Calculated properties

| Crystal | Symmetry | Case | Method | Remark | Result |
|---|---|---|---|---|---|
| PtRh6Ba3B2 | R-3m, no. 166 | - | r²SCAN | - | E above hull 0.0 meV per atom; cohesive energy 5.19 eV per atom; D(EF) 0.47 per eV per atom; γ_band 13.2 mJ/(mol K²); density 9.79 g/cm^3; SOC-corrected formation energy -0.452 eV per atom |
| La8GeP5 | I-4, no. 82 | - | r2SCAN+rVV10 | - | E above hull 22 meV per atom; cohesive energy 5.42 eV per atom; D(EF) 0.95 per eV per atom; γ_band 31.4 mJ/(mol K²); density 6.01 g/cm^3 |
| Al5Co4Fe | P4/mmm, no. 123 | - | PBEsol+DMFT | - | electronic specific heat coefficient 14.49 mJ/(mol K²) |
| YCu | Pm-3m | - | PET-OMAD-S (machine-learned potential) | - | mean coefficient of linear thermal expansion at room temperature 14.59 10⁻⁶/K; Grüneisen constant γ at room temperature 1.575; isobaric heat capacity at room temperature 49.64 J/(mol K); 298.15 K entropy 84.68 J/(mol K) |
| WNbTa4 | P4/mmm, no. 123 | - | r²SCAN | - | E above hull 11 meV per atom; cohesive energy 7.74 eV per atom; D(EF) 1.06 per eV per atom; γ_band 14.94 mJ/(mol K²); density 15.72 g/cm^3; SOC-corrected formation energy -0.034 eV per atom |
| cubic K2SiH6 | Fm-3m | - | PET-OMAD-S (machine-learned potential) | doubtful | mean coefficient of linear thermal expansion at room temperature 45.65 10⁻⁶/K; Grüneisen constant γ at room temperature 1.655; isobaric heat capacity at room temperature 114.21 J/(mol K); 298.15 K entropy 129.60 J/(mol K) |
| perovskite praseodymium scandium oxide (PrScO3) | - | - | r²SCAN | - | phonon entropy Sph(50 K) 6.5 J/(mol K); phonon entropy Sph(100 K) 24.5 J/(mol K); phonon entropy Sph(200 K) 66.5 J/(mol K); phonon entropy Sph(298 K) 102.5 J/(mol K); phonon entropy Sph(600 K) 179.5 J/(mol K); phonon entropy Sph(1000 K) 241.0 J/(mol K) |
| perovskite TiYO3 | Pnma, no. 62 | - | r2SCAN+U, quasi-harmonic to first order, at constant pressure, with the electrons' part, if any | - | heat capacity at constant pressure at room temperature (r2SCAN+U) 101.0 J/(mol K) |
| B2 VFe | - | under biaxial strain of -2% in the (001) plane | PBEsol+DMFT | - | electronic specific heat coefficient 25.56 mJ/(mol K²) |
| NpPa5N6 | C2/m, no. 12 | - | r²SCAN | - | E above hull 0.0 meV per atom; cohesive energy 7.18 eV per atom; D(EF) 0.61 per eV per atom; γ_band 17.2 mJ/(mol K²); density 13.55 g/cm^3; SOC-corrected formation energy -1.782 eV per atom |
| RhFe2Zr3 | P4/mmm, no. 123 | - | PBEsol+DMFT | - | electronic specific heat coefficient 28.260 mJ/(mol K²) |
| magnesium ditelluride (MgTe2) | Pnnm, no. 58 | element: Te | r2SCAN+rVV10, harmonic | - | ratio of upper to lower edge energy of the lowest-energy phonon gap with the r2SCAN meta-GGA (taken as 1 if gapless) 1.55; zero-point energy (r2SCAN) 24.6 meV per atom; r²SCAN-calculated S_vib at 298 K 122.4 J/(mol K); mean vibration frequency of tellurium atoms with the r²SCAN meta-GGA 99 cm-1; r²SCAN average force constant of tellurium 94 N/m; RMS displacement of Te along one axis at 0 K (r2SCAN) 0.0421 angstrom |
| Pd3Mn2Sb | P-3m1, no. 164 | - | r²SCAN | - | E above hull 48 meV per atom; cohesive energy 4.01 eV per atom; D(EF) 0.37 per eV per atom; γ_band 5.22 mJ/(mol K²); density 9.46 g/cm^3; SOC-corrected formation energy -0.451 eV per atom |
| In0.59Zn0.27Ga0.14O1.36 glass | - | - | r2SCAN+rVV10 | a learned potential made the glass | vibrational entropy at room temperature 2.69 k_B per atom; zero-point vibrational energy 60.5 meV per atom |
| HfCoGe | Pnma | -2.4% biaxial strain in the (001) plane | PBEsol+DMFT | - | electronic specific heat coefficient 6.981 mJ/(mol K²) |
| SnTl2F6 | P-3m1, no. 164 | - | r²SCAN | - | heat capacity Cv at 50 K 89.1 J/(mol K); heat capacity Cv at 100 K 134.1 J/(mol K); heat capacity Cv at 200 K 178.2 J/(mol K); heat capacity Cv at 298 K 198.9 J/(mol K); heat capacity Cv at 600 K 216.9 J/(mol K); heat capacity Cv at 1000 K 221.4 J/(mol K) |